| formula | symmetry | case | theory | volume [Å³/atom] |
|---|---|---|---|---|
| Rb2SrCdSb2 | No. 115 | - | WC | 37.3 |
| C3H3BrN2S3 | No. 11 | (001)-plane biaxial strain: -1% | r²SCAN+D3(BJ) | 16.0 |
| ordered Zr0.5Ti0.5AgCuIn | No. 115 | - | r2SCAN | 17.2 |
| BaCu2HfS4 | I222 | - | r2SCAN | 24.1 |